Calculated properties

r²SCAN, Reuss's bound at 300 K predicts that the sodium scandium hafnium oxide NaScHfO4 (Pmc21, orthorhombic) has a r2SCAN Reuss-averaged bulk modulus at room temperature of 118.4 GPa.
r²SCAN, Reuss's bound at 300 K predicts that the nickel aluminum boride Ni6Al2B (Fm-3m, cubic) has a r2SCAN Reuss-averaged bulk modulus at room temperature of 195.4 GPa.